{"formula": "Al3MnY3Si2", "sg": "#189", "xc": "PET-OMat-S (machine-learned potential)", "remark": "not the ground state", "unit cell volume [Å³]": 173.8, "number of formula units Z": 1}
{"formula": "MoW2TaP4", "sg": "#156", "xc": "HISS", "unit cell volume [Å³]": 114.9, "number of formula units Z": 1}